Simulation summary

Compound, Symmetry, Theory, Distance to the next conduction band [eV], Hole mass [m_e], Hole density of states mass [m_e], Effective density of valence states at 300 K [per cm³]
HoZnAsO, P4/nmm, r2SCAN, 0.00, 0.39, 2.8, 1.2e+20